DFT results

HSE06+D3 gives CF₂OS (No. 14) (-1.5% biaxial strain in the (010) plane) a d_max from C to its first coordination shell of 1.188 Å.
r2SCAN+D3(BJ) predicts that α-tetrathiafulvalene (C6H4S4) (P21/c) (at 0.5 GPa) has a d_max from C to its first coordination shell of 1.351 Å and a volumetric strain of -3.543 %.